Formula  Symmetry  Theory  Result
ordered In4.5Ga0.5Bi  P4/mmm, #123  r2SCAN  avg. Bader charge (In) 0.08 e; avg. Bader charge (Ga) -0.10 e; avg. Bader charge (Bi) -0.30 e
Ga3PdZr2  Cm, #8  r2SCAN  average interband contribution to Im(ε) in the 800–2500 nm range 33
Pa2CsCl8  P-1, #2  r2SCAN+rVV10  energy above the convex hull 25 meV/atom; cohesive energy per atom 4.56 eV atom⁻¹; ρ 4.18 g/cm^3; ΔEf with SOC -2.276 eV atom⁻¹
ZnK2CsF6  P2_1/c, #14  HSE06  computed smallest direct gap 1.13 eV